Simulation summary

With HSE06, we obtain for cubic Cu2Mg (space group Fd-3m, No. 227) a volume of the conventional unit cell (24 atoms) of 353.3 Å³.

Calculations on trigonal ordered Ge0.5Si0.5O2 (space group P3_121, No. 152) with HSE06 yield a volume of the conventional unit cell of 242.3 Å³, a number of atoms in the cell of 18 and a volume per atom of 13.46 Å³.